Ta₂RhB₂ (P4/mbm) by r²SCAN => density of states at the Fermi energy 0.49 per eV per atom
HgHfV₂O₈ (I4̄) by r2SCAN+U => E_f -2.38 eV/atom
Sr₂Mg₃Au₄Al (P4̄m2) by r²SCAN => Re εr at 633 nm wavelength -12, imaginary part of the dielectric function at 633 nm 12
Ac2ZnCoO6 (Fm-3m) by HSE => max abs(m) in Co atomic spheres 1.05 μ_B
(112̄0)-oriented KIrF₆ surface (R3̄m), film thickness 3.8 Å by r2SCAN+rVV10 => max. atomic spin moment ms 1.062 μ_B
MgZnTeSe (R3m), Se vacancy by r2SCAN+rVV10 with HSE06 band edges => (0/+2) defect level above the top of the valence band 0.71 eV, (0/+2) defect level below the bottom of the conduction band 1.82 eV, (-1/0) defect level above the top of the valence band 2.21 eV, (-1/0) defect level below the bottom of the conduction band 0.32 eV
Pb6S2SeTe3 (C2/m), +1.5% biaxial strain in the (001) plane, other dimensions held by WC => E_strain 4.557 meV per atom, average in-plane normal stress (+ tensile, − compressive) 1.620 GPa
Cs₂RbScF₆ (Fm3̄m) by r2SCAN shifted to the HSE06 gap => static refractive index n(0) 1.49, electronic dielectric constant 2.22, index of refraction at 589 nm 1.50, Abbe number 83, threshold energy for direct absorption of 1 per micrometer 8.98 eV, theoretical onset–gap separation (E_onset − E_gap) 0.16 eV